Calculations on ScSF (#87) with r2SCAN yield a total magnetic moment per formula unit of 0.00 μB.

Calculations on cubic perovskite SrCuO3 with r2SCAN (remark: the magnetic order is undecided) yield a total magnetic moment per formula unit of 0.36 μB.

With r2SCAN, we obtain for Mn3Ni2VO8 (#12) a total magnetic moment per formula unit of 0.00 μB.

With r2SCAN, we obtain for CaCoGe (#62) a total magnetic moment per formula unit of 0.00 μB.

Calculations on FeNi (#12) with r2SCAN yield a total magnetic moment per formula unit of 3.6 μB.

With r2SCAN+rVV10, we obtain for La2Pa2Te7 (#44) a total magnetic moment per formula unit of 1.94 μB.

Calculations on FePtNi2 (#156) with RPBE (remark: another spin order may be lower) yield a total magnetic moment per formula unit of 4.46 μB.

With r2SCAN, we obtain for NaCd(NO2)3 (#146) a total magnetic moment per formula unit of 0.00 μB.

Calculations on HfNbB2 (Amm2) with r2SCAN yield a total magnetic moment per formula unit of 0.00 μB.

Calculations on Ag3O2(CO3)2 (#14) with r2SCAN yield a total magnetic moment per formula unit of 0.00 μB.

Calculations on Fe3In3Si2 (#2) with r2SCAN yield a total magnetic moment per formula unit of 0.00 μB.

With r2SCAN+U, we obtain for HoCrO4 (#141) (remark: 4f moments left out) a total magnetic moment per formula unit of 1.00 μB.

With HSE06+D3, we obtain for HgC4F6 (P-1) a total magnetic moment per formula unit of 0.00 μB.

Calculations on V3CrPt4 (#139) with r2SCAN (remark: doubtful; another spin order may be lower) yield a total magnetic moment per formula unit of 1.55 μB.

With r2SCAN, we obtain for Rh13Pt3 (Amm2) a total magnetic moment per formula unit of 0.00 μB.

Calculations on TlBaScBr6 (P-1) with r2SCAN+rVV10 yield a total magnetic moment per formula unit of 0.00 μB.

Calculations on VRuCoGa (#99) with r2SCAN+SOC (remark: another spin order may be lower) yield a total magnetic moment per formula unit of 1.21 μB.

Calculations on Y12Co5Al (Immm) with r2SCAN yield a total magnetic moment per formula unit of 0.00 μB.

Calculations on NaMnSe2 (#119) with LDA+SOC (remark: another spin order may be lower) yield a total magnetic moment per formula unit of 4.01 μB.

With PBEsol+D3(BJ), we obtain for UIrSi3 (#107) (remark: other calculations of this phase find no net moment) a total magnetic moment per formula unit of 2.20 μB.

With r2SCAN, we obtain for Zr4TaC5 (#87) a total magnetic moment per formula unit of 0.00 μB.

With PBEsol, we obtain for Zr3VCN3 (#38) a total magnetic moment per formula unit of 0.50 μB.

Calculations on GeTaO4 (#19) with r2SCAN yield a total magnetic moment per formula unit of 0.00 μB.

Calculations on GdNiZn2Al2 (#63) with PBE+U (remark: another spin order may be lower) yield a total magnetic moment per formula unit of 7.2 μB.

With r2SCAN, we obtain for NaMoS2 (#216) a total magnetic moment per formula unit of 0.00 μB.

With r2SCAN+rVV10, we obtain for Ag2CuSbSe4 (#121) a total magnetic moment per formula unit of 0.00 μB.

Calculations on MoH2 (#186) with r2SCAN yield a total magnetic moment per formula unit of 0.00 μB.

With r2SCAN, we obtain for TaIr2 (#141) a total magnetic moment per formula unit of 0.00 μB.

Calculations on MnO (#150) with r2SCAN+U yield a total magnetic moment per formula unit of 0.00 μB.

Calculations on Co4Pt3 (#139) with r2SCAN yield a total magnetic moment per formula unit of 8.86 μB.

Calculations on Cs2NaCrF6 (R-3m) with r2SCAN+U yield a total magnetic moment per formula unit of 3.0 μB.

Calculations on CsCl-type CeTe with r2SCAN+D3(BJ) yield a total magnetic moment per formula unit of 1.84 μB.